First-principles data

| Formula | Space group | Theory | Remark | Result |
|---|---|---|---|---|
| YIn4GaN6 | Pmc21 | r2SCAN | - | cell volume V 363.6 Å³; number of formula units Z 2; volume per atom 15.15 Å³ |
| La$_2$Sc$_2$N$_3$F$_3$ | Pm, monoclinic | PBEsol | - | cell volume V (10 atoms) 148.3 Å³; volume per atom 14.83 Å³ |
| Ba$_4$CaCdBi$_4$ | I222, orthorhombic | r2SCAN+rVV10 | - | cell volume V 816.2 Å³; number of formula units Z 2 |
| MgH$_2$ (magnesium dihydride) | Fm$\bar{3}$m, cubic | r2SCAN | - | cell volume V (Z = 4) 104.7 Å³ |
| TlCuIO$_6$ | P312, trigonal | r2SCAN | - | cell volume V 110.6 Å³; number of formula units Z 1; volume per atom 12.29 Å³ |
| GaZrF$_7$ | Cmme, orthorhombic | r2SCAN | - | cell volume V (Z = 4) 430.2 Å³ |
| YGaAlN$_3$ | P3m1, trigonal | PBE | - | cell volume V (12 atoms) 161.7 Å³; volume per atom 13.48 Å³ |
| PrFe$_4$P$_{12}$ | Im$\bar{3}$, cubic | LAK | - | cell volume V 486.2 Å³; number of formula units Z 2; volume per atom 14.30 Å³ |
| Mo$_3$GeSi$_5$ | I4mm, tetragonal | PET-OMAD-S (machine-learned potential) | - | cell volume V (18 atoms) 243.5 Å³ |
| Mn$_7$Ge$_4$ | P6$_3$/mmc, hexagonal | r2SCAN | - | cell volume V 322.5 Å³; number of atoms in the cell 22 |
| SrAuBi | I4$_1$md, tetragonal | r2SCAN+D3(BJ) | - | cell volume V (12 atoms) 363.8 Å³ |
| TiPdAgIn | F$\bar{4}$3m, cubic | PET-MAD-S 1.6 (machine-learned potential) | - | cell volume V 273.2 Å³; number of atoms in the cell 16 |
| Ta$_4$FeNi | I422, tetragonal | r2SCAN | - | cell volume V 184.9 Å³; number of formula units Z 2 |
| Sr$_2$FeAuO$_6$ | R$\bar{3}$, rhombohedral | r2SCAN | not the ground state | cell volume V (hexagonal axes, 30 atoms) 369.0 Å³ |
| wurtzite CdSe | P63mc | PET-OMAD-S+D3(BJ) (machine-learned potential) | - | cell volume V (Z = 2) 109.0 Å³; volume per atom 27.26 Å³ |
| Li$_4$MnGaSb$_3$ | Pmmn, orthorhombic | r2SCAN+rVV10 | - | cell volume V (18 atoms) 397.1 Å³; volume per atom 22.06 Å³ |